First-principles data

| formula | space group | functional | per-atom electron population of the occupied Ag(4d) states | EF-referenced center of mass of the occupied Ag 4d partial DOS [eV] | per-atom electron population of the occupied Zn(3d) states | EF-referenced center of mass of the occupied Zn 3d partial DOS [eV] | per-atom electron population of the occupied In(5s) states | EF-referenced center of mass of the occupied In 5s partial DOS [eV] |
|---|---|---|---|---|---|---|---|---|
| tetragonal Sr2Ag3Zn4In | #115 | r²SCAN | 9.9 | -5.15 | 10 | -7.48 | 1.6 | -5.50 |